Simulation summary

1. Co3NiRh in #44: DFT-PBE (remark: another spin order may be lower) net moment per formula unit 6.46 μB
2. GeMn2Te in #46: DFT (r2SCAN) net moment per formula unit 0.00 μB
3. CuI6Np in #12: r2SCAN+U+rVV10 net moment per formula unit 2.0 μB
4. Mn5Si in #155: TM (remark: another spin order may be lower) net moment per formula unit 3.09 μB